Computed values

| formula | symmetry | system | functional | remark | result | measured |
|---|---|---|---|---|---|---|
| Ca₂ZnO₂I₂ | C2/m | - | r2SCAN | - | average volume per atom 23.3 Å^3/atom | - |
| Ag2CuP2O7 | C2/c | - | r2SCAN | - | bulk-to-shear modulus ratio 4.35; longitudinal wave speed cL 3.98 km/s; speed of sound (transverse waves) 1.67 km/s; average speed of sound 1.89 km/s; Debye temperature 237 K; minimum lattice thermal conductivity 0.72 W m-1 K-1 | - |
| single-layer ZrS₂ supported on Sn(100) | - | - | r2SCAN+rVV10 with HSE06 band edges | this method failed a lab check: a barrier's change between two contacts, against spectra | Schottky barrier height for electrons 0.312 eV; Schottky barrier height for holes 1.674 eV | - |
| indium phosphide InP | - | arsenic atom occupying an indium lattice site | HSE06 | - | charge-state transition level (2+/+) referenced to the VBM 0.63 eV; charge-state transition level (2+/+) under the CBM 0.73 eV; charge-state transition level (+/0) referenced to the VBM 0.91 eV; charge-state transition level (+/0) under the CBM 0.44 eV | - |
| hexagonal La₂O₃ | P3̄m1 | - | PBE0@PBE | - | computed VBM–CBM gap 6.44 eV | band gap 5.7 eV |
| potassium lanthanum terbium selenide K₄LaTb₃Se₈ | R3̄m | - | r2SCAN+rVV10 | - | hole effective mass in the ab plane 0.57 mₑ; hole effective mass along c 2.9 mₑ | - |
| lanthanum europium cobalt hydride LaEuCoH₆ | F4̄3m | - | r2SCAN+U | - | Curie transition temperature 112 K; TMF 177 K; paramagnetic Curie–Weiss temperature 128 K; magnon bandwidth 74 meV | - |
| magnesium bismuth oxide MgBi₂O₆ | C2/m | - | LDA | - | average volume per atom 13.5 Å^3/atom | - |
| thorium thallium indium fluoride ThTlInF₆ | P6̄ | ε_biax = +3% in the (0001) plane, all other strains zero | r2SCAN | - | softest optical mode frequency at q = 0 (negative if unstable) -38.60 cm^-1; direction-averaged optical dielectric constant 3.203; zero-frequency electronic refractive index (directional average) 1.790 | - |
| Bi₃Ni₁₈AsS₁₆ | I4/mmm | - | r2SCAN | - | Bi 6s PDOS at EF (states/eV/Bi atom) 0.032; Bi 6p PDOS at EF (states/eV/Bi atom) 0.27; Ni 3d PDOS at EF (states/eV/Ni atom) 0.30; As 4s PDOS at EF (states/eV/As atom) 0.024; As 4p PDOS at EF (states/eV/As atom) 0.31; S 3p PDOS at EF (states/eV/S atom) 0.16 | - |
| orthorhombic VB(010) on a cuprite Cu₂O(110) substrate | - | - | r2SCAN+rVV10 with HSE06 band edges | this method failed a lab check: a barrier's change between two metals on one substrate | Schottky barrier height for electrons 0.446 eV; Schottky barrier height for holes 1.51 eV | - |
| AlB2-type HfB₂ | - | uniaxially strained by +1.5% along [112̄0] | TM | - | density of states within about 0.2 eV of the Fermi energy 0.096 states/eV per atom; energy difference ΔE with respect to the unstrained lattice 3.939 meV/atom; uniaxial stress (tension positive) 8.646 GPa | - |
| BaPt5 | P6/mmm | (10-11) surface, ending in Pt over Pt and BaPt2 and, on the other side, ending in Pt over BaPt2 | r2SCAN | - | avg. surface energy γs 1.62 J m⁻²; average isotropic surface stress (positive = tensile) 1.5 N/m | - |
| aluminum zirconium tantalum oxide AlZrTaO₆ | P321 | - | r2SCAN | - | magnetic moment 0.00 Bohr magnetons per atom | - |
| Te₂Se | R3m | - | r2SCAN + SOC | The undoped crystal's own electrons and holes change the coefficient by 10 μV/K or more up to 10¹⁹ per cm³ at 600 K and up to 10²⁰ at 900 K, and the second set's often at heavier doping and lower temperature too. Those values, of which some even have their sign reversed, hang on the gap, and on giving electrons and holes the same relaxation time. r2SCAN usually makes a gap too narrow. HSE06 gives these bands a gap of 0.41 eV | Seebeck coefficient Sa of the undoped material at 300 K -105 uV/K; Seebeck coefficient Sa of the undoped material at 600 K -66 uV/K; Seebeck coefficient Sa of the undoped material at 900 K -56 uV/K; intrinsic c-axis thermopower at 300 K 122 uV/K; intrinsic c-axis thermopower at 600 K 132 uV/K; intrinsic c-axis thermopower at 900 K 110 uV/K | - |
| barium copper cadmium fluoride BaCu₂CdF₈ | I422 | - | r2SCAN+U | - | average partial charge on barium by Bader partitioning 1.74 e; average partial charge on copper by Bader partitioning 1.40 e; average partial charge on cadmium by Bader partitioning 1.56 e; average partial charge on fluorine by Bader partitioning -0.76 e | - |
| sillenite Bi₁₂TiO₂₀ | - | - | HSE06 | - | computed VBM–CBM gap 3.63 eV | band gap 3.1 eV (sillenite, single crystal) |
| Fe-Rh-Pt compound Fe₂Rh₃Pt₃ | Pmmm | - | r2SCAN | - | minimum Fe–Rh interatomic distance 2.68 Å; minimum Rh–Pt interatomic distance 2.69 Å; Pt–Pt nearest-neighbor distance 2.71 Å | - |
| ordered HgSe₀.₂₅S₀.₇₅ | Pmn2₁ | - | r2SCAN + SOC | The undoped crystal's own electrons and holes change the coefficient by 10 μV/K or more up to 10¹⁹ per cm³ at 300 K, up to 10²⁰ at 600 K and up to 10²⁰ at 900 K, and the second set's often at heavier doping and lower temperature too. Those values, of which some even have their sign reversed, hang on the overlap, and on giving electrons and holes the same relaxation time. r2SCAN can close a real gap | c-axis electrical conductivity per relaxation time σ/τ of the undoped material at 300 K 0.66 ×10¹⁸ per Ω m s; c-axis electrical conductivity per relaxation time σ/τ of the undoped material at 600 K 1.8 ×10¹⁸ per Ω m s; c-axis electrical conductivity per relaxation time σ/τ of the undoped material at 900 K 3.3 ×10¹⁸ per Ω m s | - |
| (150)-oriented Ge₂Te₂S surface | Cmc2₁ | Ge₂TeS-terminated, with 2 Te beneath | r2SCAN+rVV10 | - | azimuthally averaged tensile surface stress 0.1 N/m | - |
| AgCu2VSe4 | P-42m | temperature: 600, bands: hse06, carriers: holes, doping: 19 | strained cells' stresses (r2SCAN) | - | P-wave modulus M as provided to AMSET 54 GPa | - |
| AgSiF6 | P-1 | at 600 K | r2SCAN | - | median heat-carrier speed in the least thermally conductive direction 2.0 km/s; median τ of heat-carrying phonons along the direction of lowest κ 1.9 ps | - |
| cesium mercury fluoride Cs₂Hg₂F₇ | P1̄ | - | r2SCAN shifted to the HSE06 gap | - | direct absorption edge (α = 10 μm⁻¹) 0.83 eV; theoretical maximum power conversion efficiency of a 0.5 μm thick solar cell from direct absorption 21.5 % | - |
| Ga2Al6N4Sb3As | Cm | +3% uniaxial strain along [010] | r2SCAN | - | largest Sb–ligand distance in the first coordination shell 2.992 Å; mean ε_trans -0.605 % | - |